DFT results

[r²SCAN] Zn₈Cu₃Ba₃ (Immm): bulk resistivity times mean free path along the axis where the product is largest = 26.3 ×10⁻¹⁶ Ω m²
[r²SCAN] RuNiAs₄ (P2/m) (remark: metallic, and in good metals electrons carry most of the heat): K/μ = 1.81, longitudinal wave speed c_L = 5.50 km/s, speed of sound (transverse waves) = 3.10 km/s, mean sound speed = 3.45 km/s, Debye temperature = 403 K, minimum lattice thermal conductivity κ_min = 1.0 W/m·K
[r²SCAN] SrSiF6 (R-3): lattice parameter a = 5.127 angstrom, c-axis length = 14.25 angstrom, density ρ = 3.527 g cm⁻³, mean nearest-neighbour distance = 1.791 angstrom
[r²SCAN] amorphous O₆₆.₆₇Ti₃₃.₃₃, substitutional rhenium on the titanium site (Re_Ti), site-to-site average (remark: the same calculation in HSE06 failed its lab check; a learned potential made the glass): (+3/+2) CTL above the VBM = 1.58 eV, (+2/+1) CTL above the VBM = 2.08 eV, (+1/0) CTL above the VBM = 2.43 eV, (0/-1) CTL above the VBM = 3.06 eV
[r2SCAN+rVV10] CrS₂ (R3m): in-plane electron effective mass m*_ab = 3.1 m₀, electron effective mass along c = 8.4 m₀
[r2SCAN+rVV10] Bi₂SnIn₃Ca₃ (P6̄2m): average Ca Bader charge = 1.39 e, average In Bader charge = -0.27 e, average Sn Bader charge = -0.72 e, average Bi Bader charge = -1.32 e
[r²SCAN] Ga₄Nb₅ (P6₃/mcm): nearest-neighbour bond length d(Nb–Ga) = 2.61 angstrom, Nb–Nb nearest-neighbor distance = 2.72 angstrom
[GW (G0W0@r2SCAN+U)] Ti₆Ba₂O₁₃ (C2/m): renormalisation factor Z at the valence-band maximum = 0.63, quasiparticle residue at the bottom of the conduction band = 0.68
[r²SCAN] ordered Ga₀.₅Al₀.₅F₃ (R3̄): u_rms of Ga along c at 298 K = 0.064 angstrom, 298 K rms displacement ⟨u_⊥c²⟩^(1/2) of gallium atoms = 0.066 angstrom, u_rms of Al along c at 298 K = 0.065 angstrom, 298 K rms displacement ⟨u_⊥c²⟩^(1/2) of aluminum atoms = 0.068 angstrom, u_rms of F along c at 298 K = 0.093 angstrom, 298 K rms displacement ⟨u_⊥c²⟩^(1/2) of fluorine atoms = 0.090 angstrom
[GGA-PBEsol] Ga₂NSb (Pmc2₁), uniaxial strain ∥ [100]: -1.2%: lowest zone-centre optic mode frequency (negative when imaginary) = 39.30 1/cm
[r2SCAN+U] NpFr₂O₄ (I4/mmm): ΔE_hull = 0.0 meV/atom, density ρ = 8.25 g cm⁻³
[r²SCAN] Ni₄CoH (P2/m): shear modulus μ = 88 GPa, modulus of elasticity = 232 GPa
[r2SCAN+rVV10] rock-salt SnTe (remark: may be too low, without LO-TO splitting): phonon cutoff frequency = 144 1/cm
[r2SCAN with HSE06 band edges] CdMgSi₂As₄ (I4̄), magnesium vacancy (V_Mg), at the chemical potential limit most favorable to the defect (remark: further charges may be stable): formation energy (E_F = E_g/2) = 1.25 eV
[r²SCAN] ZnCu₃O₄ (P1̄): maximum on-site magnetic moment = 0.59 μ_B, μ_0M_s = 0.00 T, energy by which FM order is favored over the best competing order = -44 meV per magnetic atom
[r²SCAN] PbKF₃ (P2₁3): E_f = -2.7 eV atom⁻¹
[HSE06] CrNaAs₂O₇ (C2): maximum absolute site-projected moment within Cr spheres = 2.47 μ_B
[r²SCAN] LiAlCl4 (P21/c), (100) surface, ending in Cl over Cl and Al: surface energy = 0.1 J/m^2
[r²SCAN] Ag₃O (P3̄1m): E_f = -0.1 eV atom⁻¹
[r2SCAN+U] MoInO₃ (R3c), (112̄0) surface: surface IP = 4.9 eV
[r²SCAN] Rh₃Ba₂ (Fdd2): Ba 5p orbital occupancy per atom = 5.9, E_F-referenced center of mass of the occupied Ba 5p partial DOS = -13.27 eV, Rh 4d orbital occupancy per atom = 8.5, E_F-referenced center of mass of the occupied Rh 4d partial DOS = -1.94 eV
[r2SCAN with HSE06 band edges] CrSrO₄ (I4₁/a), substitutional thulium on the strontium site (Tm_Sr) (remark: further charges may be stable): free-to-bound emission linewidth at 300 K (hole capture in charge state 0) = 0.65 eV
[WC] TiS (P63/mmc): calculated band gap = 0.0 eV
[r²SCAN] Ca2LaMg2 (Cmcm): nearest-neighbour bond length d(Ca–Mg) = 3.36 angstrom, nearest-neighbour bond length d(La–Mg) = 3.43 angstrom